N2 Nb1 Zr1 [No. 123]; PET-MAD-S 1.6 (machine-learned potential); conventional cell volume 45.98 Å³; number of atoms in the cell 4
NaCl-type KI; DFT-PBE; unit cell volume 371.3 Å³; number of formula units Z 4
Cd3 S2 Se1 [No. 9]; DFT-PBEsol; unit cell volume 621.8 Å³; number of atoms in the cell 24; volume per atom 25.91 Å³
SrCa3Zn2W2O12 [P1]; PET-OMAD-S (machine-learned potential); cell volume V 235.8 Å³; number of formula units Z 1
B1 YSb; PET-OMat-S (machine-learned potential); cell volume 239.2 Å³; number of formula units Z 4
Mg3 Ni2 Sn1 [No. 227]; DFT (r2SCAN); cell volume V (96 atoms) 1626 Å³; volume per atom 16.94 Å³
Ba1 Cu1 Dy2 O5 [No. 62]; BLYP; volume of the conventional unit cell (Z = 4) 526.0 Å³; volume per atom 14.61 Å³
Ba1 Li2 O4 Ti1 [No. 121]; MACE-MPA-0 (machine-learned potential); volume of the conventional unit cell 220.1 Å³; number of formula units Z 2; volume per atom 13.76 Å³
Ge2 Ta1 Zr1 [No. 123]; MACE-MPA-0 (machine-learned potential); conventional cell volume 75.62 Å³; number of formula units Z 1
chalcopyrite CuFeS₂; B3LYP; volume of the conventional unit cell 310.6 Å³; number of formula units Z 4; volume per atom 19.41 Å³
Ba1 Cu1 Si1 [No. 198]; rev-vdW-DF2; unit-cell volume (12 atoms) 287.6 Å³; volume per atom 23.97 Å³
Ag2 Pd1 Pt5 [No. 10]; DFT-PBEsol; cell volume (8 atoms) 122.0 Å³
Au2 Ni1 Zn1 [No. 225]; optB88-vdW; unit-cell volume (16 atoms) 242.5 Å³; volume per atom 15.15 Å³
γ-Mg₂GeO₄; DFT-PBEsol; cell volume V (56 atoms) 563.7 Å³
Mg3 N4 Sn1 Sr1 [No. 8]; MS-PBEl; cell volume (18 atoms) 260.0 Å³
Ca1 Mo1 O6 Sr2 [No. 87]; DFT-PBEsol; unit cell volume 272.1 Å³; number of formula units Z 2; volume per atom 13.60 Å³